Simulation summary

At the DFT-LDA level, C15 PuNi2 (Fd-3m) (remark: doubtful: the average over energy may be far from the value at the Fermi level itself, and can even change the other way) shows a DOS within ~0.2 eV of EF of 2.210 states/eV per atom.

According to HSE06 hybrid DFT, HfTaCSb (P63mc) has a volume of 16 Å^3/atom.

At the HSE06 hybrid DFT level, a La_{Zr}-V_{O} pair in ordered Hf₀.₅Zr₀.₅O₂ (Pc, No. 7) (chemically ordered alloy) shows a binding energy of the complex for La_{Zr}⁰ + V_{O}⁺² ⇌ (La_{Zr}-V_{O})⁺² (positive if bound) of 0.89 eV, a binding energy of the complex for La_{Zr}⁻¹ + V_{O}⁺² ⇌ (La_{Zr}-V_{O})⁺¹ (positive if bound) of 1.19 eV, a binding energy of the complex for La_{Zr}⁻¹ + V_{O}⁺¹ ⇌ (La_{Zr}-V_{O})⁰ (positive if bound) of 1.00 eV, a binding energy of the complex for La_{Zr}⁻¹ + V_{O}⁰ ⇌ (La_{Zr}-V_{O})⁻¹ (positive if bound) of 0.30 eV and a binding energy of the complex for La_{Zr}⁻¹ + V_{O}⁻² ⇌ (La_{Zr}-V_{O})⁻³ (positive if bound) of 0.27 eV.

At the r²SCAN+rVV10 level, monoclinic CrNbS₅ (chromium niobium sulfide) (P2₁/m, No. 11) (T/K = 600) (remark: metallic, and in good metals electrons carry most of the heat; the lattice part leaves out scattering by electrons, so may be too high) shows a lattice thermal conductivity κL in the a direction of 1.5 W/(m·K), a lattice thermal conductivity along the b axis of 7.3 W/(m·K) and a lattice thermal conductivity κl in the c direction of 2.8 W/(m·K).